Within r2SCAN+rVV10, fcc platinum (111)/hexagonal InGaO3 (0001) (remark: this method failed a lab check: work of separation) is found to have a work of separation (WoS) of 1.11 J/m².

Au3O8C2 (space group P21/c) was studied in r2SCAN, where its mean Bader charge on gold atoms equals 1.18 e, its mean Bader charge on carbon atoms equals 2.37 e and its mean Bader charge on oxygen atoms equals -1.04 e.

InGaS2 (space group R3m) (bands: hse06, direction: fastest, kelvin: 300, field: 100, length: 50, height: 0.8) was studied in ensemble Monte Carlo (on r2SCAN's valleys corrected by HSE06, with an input set by hand) (remark: with an input chosen by hand), where its average electron velocity over the first 50 nm at 100 kV/cm equals 1.55 10⁷ cm/s and its MC-simulated electron mobility μn along the applied field equals 370 cm²/(V s).

Within r2SCAN+U, BaCo2V2O8 (space group I41/acd) is found to have an average spin moment per Co atom including induced moments of 3 μ_B.

InAl2N3 (space group Cmc21) was studied in r2SCANh, where its formation enthalpy equals -1.13 eV/atom.

Cu2CaGe2 (space group I4/mmm) was studied in r2SCAN, where its electrical resistivity at 300 K equals 10.0 μΩ cm.

Within r2SCAN+rVV10, V3MoS8 (space group Cm) is found to have a Mo local moment of 0.04 μ_B.

Substitutional niobium on the hafnium site (Nb_Hf) in HfAg2F6 (space group P-62m) was studied in r2SCAN with HSE06 band edges (remark: further charges may be stable), where its charge-state transition level (+/0) referenced to the VBM equals 3.16 eV.

Within r2SCAN+rVV10, UCs2Sb2S6 (space group C2/m) is found to have a formation energy relative to the convex hull of 138 meV/atom, a crystal binding energy relative to isolated atoms of 3.88 eV/atom, a density ρ of 4.24 g/cm3 and a formation energy E_f calculated with spin–orbit coupling (SOC) of -1.016 eV/atom.

Sn2Rh4NiLa (space group R-3m) was studied in r2SCAN, where its ħω_p equals 2.77 eV, its root mean square (RMS) electron velocity on the Fermi surface equals 2.82 ×10⁵ m/s, its resistivity–mean free path product (ρλ) equals 19.8 ×10⁻¹⁶ Ω m², its minimum plasma frequency equals 1.39 eV, its ωp,max equals 3.25 eV and its electrical resistivity times electron mean free path (ρ·λ) for transport along the best axis equals 14.7 ×10⁻¹⁶ Ω m².

Within PBEsol, KBrF2 (space group R-3m) is found to have a lowest ω_opt(Γ) (< 0 if imaginary) of 97.10 cm-1, an average electronic part of the relative permittivity of 2.226, a directionally averaged long-wavelength refractive index of 1.492 and a birefringence Δn (ne − no) of 0.220.

CrFeRuGa (space group Imm2) was studied in r2SCAN, where its theoretical band gap Eg equals 0.00 eV.

Within r2SCAN+rVV10, La4P3Cl (space group Cmmm) is found to have a ħω_p of 3.66 eV, a root mean square (RMS) electron velocity on the Fermi surface of 5.99 ×10⁵ m/s, a resistivity–mean free path product (ρλ) of 23.1 ×10⁻¹⁶ Ω m², a minimum plasma frequency of 3.38 eV, an ωp,max of 3.80 eV and an electrical resistivity times electron mean free path (ρ·λ) for transport along the best axis of 21.4 ×10⁻¹⁶ Ω m².

Within r2SCAN, InMg2SbN4 (space group Pmn21) (remark: signs depend on the cell's orientation) is found to have a linear electrooptic coefficient r33 (electronic only) of -0.34 pm/V, a linear electrooptic coefficient r23 (electronic only) of -0.39 pm/V, a linear electrooptic coefficient r13 (electronic only) of -0.17 pm/V, a linear electrooptic coefficient r51 (electronic only) of -0.18 pm/V and a linear electrooptic coefficient r42 (electronic only) of -0.35 pm/V.

Within r2SCAN, Os2USi2 (space group I4/mmm) is found to have a CIE L* of 74, an a* of 2, a CIELAB b* of 3 and a CIELAB chroma of 3.

RbNaTeCl6 (space group P312) was studied in r2SCAN+rVV10, where its electron effective mass in the ab plane equals 2.7 m0 and its conduction-band effective mass along c equals 1.4 m0.